DFT results

crystal & space group & theory & reflectance (450 nm) [%] & reflectance (550 nm) [%] & reflectance (633 nm) [%] & reflectance (650 nm) [%] \\
\hline
Ni7Ge4 & Imm2 & r2SCAN meta-GGA & 39 & 48 & 54 & 55 \\